## LaCdSnH in P4/nmm
r²SCAN results
Fermi-level DOS projected onto La 5d orbitals (per eV per La atom): 0.097
Fermi-level DOS projected onto La 4f orbitals (per eV per La atom): 0.038
Fermi-level DOS projected onto Cd 4d orbitals (per eV per Cd atom): 0.003
Fermi-level DOS projected onto Sn 5s orbitals (per eV per Sn atom): 0.003
Fermi-level DOS projected onto Sn 5p orbitals (per eV per Sn atom): 0.091
Fermi-level DOS projected onto H 1s orbitals (per eV per H atom): 0.005

## Sc₃Co₂Ga₄ in C2/m
r²SCAN results
Fermi-level DOS projected onto Sc 3d orbitals (per eV per Sc atom): 0.66
Fermi-level DOS projected onto Co 3d orbitals (per eV per Co atom): 0.67
Fermi-level DOS projected onto Ga 4s orbitals (per eV per Ga atom): 0.022
Fermi-level DOS projected onto Ga 4p orbitals (per eV per Ga atom): 0.30

## La8CoRh3 in R-3m
r²SCAN results
Fermi-level DOS projected onto La 5d orbitals (per eV per La atom): 0.95
Fermi-level DOS projected onto La 4f orbitals (per eV per La atom): 0.082
Fermi-level DOS projected onto Co 3d orbitals (per eV per Co atom): 0.21
Fermi-level DOS projected onto Rh 4d orbitals (per eV per Rh atom): 0.092

## La₂NiPd in P2₁/m
r²SCAN results
Fermi-level DOS projected onto La 5d orbitals (per eV per La atom): 0.91
Fermi-level DOS projected onto La 4f orbitals (per eV per La atom): 0.087
Fermi-level DOS projected onto Ni 3d orbitals (per eV per Ni atom): 0.26
Fermi-level DOS projected onto Pd 4d orbitals (per eV per Pd atom): 0.11

## Mg₂CrB₆ in Pbam
r²SCAN results
Fermi-level DOS projected onto Cr 3d orbitals (per eV per Cr atom): 0.22
Fermi-level DOS projected onto B 2p orbitals (per eV per B atom): 0.082

## Sc2W4Ga3C3 in C2/c
r²SCAN results
Fermi-level DOS projected onto Sc 3d orbitals (per eV per Sc atom): 0.42
Fermi-level DOS projected onto W 5d orbitals (per eV per W atom): 0.77
Fermi-level DOS projected onto Ga 4s orbitals (per eV per Ga atom): 0.028
Fermi-level DOS projected onto Ga 4p orbitals (per eV per Ga atom): 0.16
Fermi-level DOS projected onto C 2p orbitals (per eV per C atom): 0.086

## V₈Cr in I4/mmm
r²SCAN results
Fermi-level DOS projected onto V 3d orbitals (per eV per V atom): 1.12
Fermi-level DOS projected onto Cr 3d orbitals (per eV per Cr atom): 0.96

## MnGaSe₃ in Cmc2₁
r2SCAN+rVV10 results
Fermi-level DOS projected onto Mn 3d orbitals (per eV per Mn atom): 0.30
Fermi-level DOS projected onto Ga 4s orbitals (per eV per Ga atom): 0.007
Fermi-level DOS projected onto Ga 4p orbitals (per eV per Ga atom): 0.030
Fermi-level DOS projected onto Se 4p orbitals (per eV per Se atom): 0.29

## Ca₃Y₃Sn₄ in Amm2
r²SCAN results
Fermi-level DOS projected onto Ca 3d orbitals (per eV per Ca atom): 0.34
Fermi-level DOS projected onto Y 4d orbitals (per eV per Y atom): 0.77
Fermi-level DOS projected onto Sn 5s orbitals (per eV per Sn atom): 0.005
Fermi-level DOS projected onto Sn 5p orbitals (per eV per Sn atom): 0.23

## Ca₃LaSn₁₂ in P4/mmm
r²SCAN results
Fermi-level DOS projected onto Ca 3d orbitals (per eV per Ca atom): 0.25
Fermi-level DOS projected onto La 5d orbitals (per eV per La atom): 0.40
Fermi-level DOS projected onto La 4f orbitals (per eV per La atom): 0.18
Fermi-level DOS projected onto Sn 5s orbitals (per eV per Sn atom): 0.050
Fermi-level DOS projected onto Sn 5p orbitals (per eV per Sn atom): 0.34

## Ni₅RhZn₆ in Cmmm
r²SCAN results
Fermi-level DOS projected onto Ni 3d orbitals (per eV per Ni atom): 0.51
Fermi-level DOS projected onto Rh 4d orbitals (per eV per Rh atom): 0.36
Fermi-level DOS projected onto Zn 3d orbitals (per eV per Zn atom): 0.010

## WNiIr₂ in Pmmm
r²SCAN results
Fermi-level DOS projected onto W 5d orbitals (per eV per W atom): 0.48
Fermi-level DOS projected onto Ni 3d orbitals (per eV per Ni atom): 1.32
Fermi-level DOS projected onto Ir 5d orbitals (per eV per Ir atom): 0.67

## Zr3N in R-3c
r²SCAN results
Fermi-level DOS projected onto Zr 4d orbitals (per eV per Zr atom): 0.88
Fermi-level DOS projected onto N 2p orbitals (per eV per N atom): 0.13

## YCu in Cmcm
r²SCAN results
Fermi-level DOS projected onto Y 4d orbitals (per eV per Y atom): 1.18
Fermi-level DOS projected onto Cu 3d orbitals (per eV per Cu atom): 0.075

## AgTeSe₂ in I4/mmm
r²SCAN results
Fermi-level DOS projected onto Ag 4d orbitals (per eV per Ag atom): 0.24
Fermi-level DOS projected onto Te 5s orbitals (per eV per Te atom): 0.022
Fermi-level DOS projected onto Te 5p orbitals (per eV per Te atom): 0.72
Fermi-level DOS projected onto Se 4p orbitals (per eV per Se atom): 0.57

## V₄Zn₂CN in P3̄m1
r²SCAN results
Fermi-level DOS projected onto V 3d orbitals (per eV per V atom): 0.74
Fermi-level DOS projected onto Zn 3d orbitals (per eV per Zn atom): 0.014
Fermi-level DOS projected onto C 2p orbitals (per eV per C atom): 0.027
Fermi-level DOS projected onto N 2p orbitals (per eV per N atom): 0.034